Mn₄Al₁₃Si₄(111) (F4̄3m), terminated by Mn over 3 Al by DFT (r2SCAN) → work function φ 4.41 eV
L10 NiCu, u: 4.0, double counting: fixed, bands: r2scan, kelvin: 600 by r²SCAN+DMFT at 600 K with U = 4 eV and a fixed double counting, paramagnetic → Eg (DMFT, paramagnetic) 0.0 eV, mass enhancement m*/m from DFT+DMFT 1.21, Sommerfeld parameter γ per f.u. in dynamical mean-field theory (DMFT) 4.0 mJ/(mol K²), maximum persistent local moment μ_loc (one Cartesian component, paramagnetic DMFT) 0.13 μ_B, largest instantaneous local magnetic moment along one axis from DMFT 0.95 μ_B